DFT results

* double perovskite cesium sodium yttrium chloride, hole carriers: HSE06+SOC maximum power factor per unit relaxation time (PF/τ) at 300 K 25 ×10¹⁰ W/(m K² s), maximum power factor per unit relaxation time (PF/τ) at 600 K 38 ×10¹⁰ W/(m K² s), maximum power factor per unit relaxation time (PF/τ) at 900 K 43 ×10¹⁰ W/(m K² s)
* Ag2BeSnSe4 [I-4], holes: r2SCAN+SOC (remark: The undoped crystal's own electrons and holes change the coefficient by 10 μV/K or more up to 10¹⁸ per cm³ at 900 K, and the second set's often at heavier doping and lower temperature too. Those values hang on the gap, and on giving electrons and holes the same relaxation time. r2SCAN usually makes a gap too narrow. HSE06 gives these bands a gap of 1.39 eV) maximum power factor per unit relaxation time (PF/τ) at 300 K 19 ×10¹⁰ W/(m K² s), maximum power factor per unit relaxation time (PF/τ) at 600 K 41 ×10¹⁰ W/(m K² s), maximum power factor per unit relaxation time (PF/τ) at 900 K 53 ×10¹⁰ W/(m K² s)
* rhombohedral Ba4Ta2WO12 [R3m], electron carriers: HSE06+SOC maximum power factor per unit relaxation time (PF/τ) at 300 K 4.9 ×10¹⁰ W/(m K² s), maximum power factor per unit relaxation time (PF/τ) at 600 K 12 ×10¹⁰ W/(m K² s), maximum power factor per unit relaxation time (PF/τ) at 900 K 22 ×10¹⁰ W/(m K² s)
* Ba3Sc4O9 [R-3m], holes: r2SCAN+SOC max. power factor/τ (Seebeck magnitude ≥ 100 μV/K, T = 300 K) 4.8 ×10¹⁰ W/(m K² s)